Calculated properties

1. TmYO2(OH)2 (Pm): r2SCAN shifted to the HSE06 gap (remark: 4f levels left out) onset of direct absorption at 1 per μm 6.28 eV, theoretical onset above band gap 0.52 eV, onset of direct absorption at 10 per μm 6.67 eV, direct absorption at 589 nm 0.00 per μm, efficiency of an ideal solar cell 0.5 μm thick by direct absorption 0.0 %
2. Br4MnV (P2/m): r2SCAN+U+rVV10 shifted to the HSE06 gap onset of direct absorption at 1 per μm 4.08 eV, theoretical onset above band gap 0.16 eV, onset of direct absorption at 10 per μm 5.31 eV, direct absorption at 589 nm 0.00 per μm, efficiency of an ideal solar cell 0.5 μm thick by direct absorption 0.0 %